Calculated properties

Within HSE06, MgNiSnO(PO<sub>4</sub>)<sub>2</sub> in Pnma is found to have a theoretical direct gap E<sub>g</sub>^dir of 4.62 eV and a theoretical electronic band gap E<sub>g</sub> with SOC included of 4.62 eV.
the cesium copper niobium telluride Cs<sub>2</sub>Cu<sub>2</sub>NbTe<sub>4</sub> in C222 was studied in r2SCAN+rVV10, where its formation energy per atom equals -0.67 eV/atom.
Within HSE06+D3, pyrophanite (manganese metatitanate) in R-3 (remark: D3 may have made this false; in its own antiferromagnetic order) is found to have a magnetic moment per atom of 0.00 μB per atom.
Within r2SCAN, Ba2CdAs2 in Cmc21 is found to have a magnetic moment per atom of 0.00 μB per atom.
Within r2SCAN+rVV10, ruthenium(0001) covered by cobalt disilicide (111) is found to have a work per unit area to separate the interface into two free surfaces of 4.39 J m-2, a shortest nearest-neighbor distance across the interface of 2.28 Å and a contact potential of 0.10 eV.
Within r2SCAN, the Ca-Ag-Sn compound Ca<sub>5</sub>Ag<sub>2</sub>Sn<sub>5</sub> in C2/m is found to have a formation energy per atom of -0.59 eV/atom.
PdPtBi in C2/m was studied in r2SCAN, where its C<sub>44</sub> equals 25.8 GPa, its C<sub>55</sub> equals 34.6 GPa, its C<sub>66</sub> equals 40.5 GPa, its C<sub>15</sub> equals -15.0 GPa, its C<sub>25</sub> equals -0.9 GPa and its C<sub>35</sub> equals -2.4 GPa.
C32H28F6N8O4Zn in P-1 was studied in r2SCAN+rVV10 with HSE06 band edges (remark: Its two limits cross in one growth, so at every Fermi level some native defect's formation energy is below zero, and by these energies the crystal would disorder or decompose in that growth), where its n-type pinning energy below the conduction band minimum equals 2.76 eV.
Within r2SCAN+rVV10, CsNaPH in P3m1 is found to have a hull distance of 0.0 meV/atom, a cohesion energy of 2.40 eV/atom and a ρ<sub>calc</sub> of 2.91 g/cc.
NaScPo<sub>2</sub> in R-3m was studied in r2SCAN+rVV10, where its sodium electric field gradient (V<sub>zz</sub>) equals -0.102 ×10²¹ V/m², its sodium electric field gradient (EFG) asymmetry parameter equals 0.00, its magnitude of the Na quadrupole coupling constant equals 0.257 MHz, its maximum sodium nuclear quadrupole resonance (NQR) frequency equals 0.129 MHz, its scandium electric field gradient (V<sub>zz</sub>) equals -0.41 ×10²¹ V/m² and its scandium electric field gradient (EFG) asymmetry parameter equals 0.00.
Within HSE06, AgSO<sub>3</sub> (silver dithionate) in P2<sub>1</sub>/m (remark: doubtful: this method may have relaxed the cell to another structure than the given one) is found to have a theoretical minimum direct energy gap of 3.481 eV.
Sc<sub>2</sub>GeSe in P6<sub>3</sub>/mmc was studied in MACE-MPA-0 (machine-learned potential) (remark: without LO-TO splitting), where its ω<sub>max</sub>(Γ) equals 247 1/cm.
Within r2SCAN, D022 tantalum trialuminide in I4/mmm is found to have an average phonon frequency of the Ta atoms of 148 1/cm and an average phonon frequency of the Al atoms of 291 1/cm.
the lead indium protactinium selenide Pb<sub>2</sub>In<sub>3</sub>PaSe<sub>6</sub> in C2/m was studied in r2SCAN+rVV10, where its average Bader volume of Pb equals 26.0 Å³, its average Bader volume of In equals 28.8 Å³, its average Bader volume of Pa equals 20.5 Å³ and its average Bader volume of Se equals 32.6 Å³.
Ca2PdScO6 in P21/c was studied in r2SCAN, where its plasma energy ħω_p equals 1.04 eV, its root-mean-square Fermi velocity equals 0.98 ×10⁵ m/s, its product of electrical resistivity ρ and carrier mean free path λ equals 51.2 ×10⁻¹⁶ Ω m², its minimum plasma energy ħω_p equals 0.93 eV, its maximum plasma frequency equals 1.14 eV and its best-axis ρλ equals 44.7 ×10⁻¹⁶ Ω m².
Within AK13, the rubidium potassium zinc oxide RbKZnO<sub>2</sub> in I4mm is found to have an electron effective mass m* of 1.19 m_e.
SnO<sub>2</sub> (tin(IV) oxide) in P321 was studied in r2SCAN, where its weighted surface energy of the Wulff shape equals 1.47 J m-2, its dominant facet family's share of the equilibrium crystal shape (ECS) area equals 49 %, its equilibrium crystal shape (ECS) flatness equals 1.07, its elongation of the Wulff shape equals 1, its sphericity of the Wulff shape equals 0.95 and its formation energy at a particle size of 5 nm equals -1.677 eV/atom.
the europium indium oxide Eu<sub>3</sub>InO<sub>6</sub> in Cmc2<sub>1</sub> was studied in r2SCAN, where its hull distance equals 51 meV/atom, its cohesion energy equals 5.37 eV/atom and its ρ<sub>calc</sub> equals 7.56 g/cc.
the hafnium tungsten cobalt germanide Hf<sub>3</sub>WCo<sub>2</sub>Ge<sub>3</sub> in Amm2 was studied in SevenNet-l3i5 (machine-learned potential), where its lowest Γ-point phonon frequency excluding acoustic modes (imaginary reported as negative) equals 67.26 1/cm.
HgGeTe in P3m1 was studied in HSE06 + SOC, where its undoped Seebeck coefficient at 300 K in the density-of-states scattering model equals -5 μV/K, its undoped Seebeck coefficient at 600 K in the density-of-states scattering model equals -8 μV/K and its undoped Seebeck coefficient at 900 K in the density-of-states scattering model equals -11 μV/K.
Within r2SCAN + SOC, PdSe2O5 in C2/c (remark: The undoped crystal's own electrons and holes change the coefficient by 10 μV/K or more up to 10¹⁸ per cm³ at 900 K, and the second set's often at heavier doping and lower temperature too. Those values hang on the gap, and on giving electrons and holes the same relaxation time. r2SCAN usually makes a gap too narrow. HSE06 gives these bands a gap of 2.84 eV) is found to have an undoped Seebeck coefficient at 600 K of -99 μV/K and an undoped Seebeck coefficient at 900 K of -95 μV/K.
Within r2SCAN+U, Ca2CrRuO6 in P21/c, No. 14 is found to have a C<sub>46</sub> of 1.6 GPa.
the cesium rubidium phosphide CsRb<sub>4</sub>P<sub>4</sub> in C2/m was studied in r2SCAN+rVV10, where its hole effective mass at 2° from the c axis equals 1.0 m_e, its effective mass of holes in the b direction equals 1.9 m_e and its effective mass of holes at 2° to the bc-plane normal equals 3.2 m_e.
Within HSE06, the potassium nickel phosphide K<sub>2</sub>NiP<sub>2</sub> in Cmcm is found to have a theoretical direct gap E<sub>g</sub>^dir of 1.87 eV.